MACE-MPA-0 (machine-learned potential) run on Ag₄Cu₄Pt (I4/mmm) finished: unit cell volume (Z = 2) = 273.7 Å³
TM run on Nb₂Pd (Fmmm) finished: cell volume V (12 atoms) = 199.2 Å³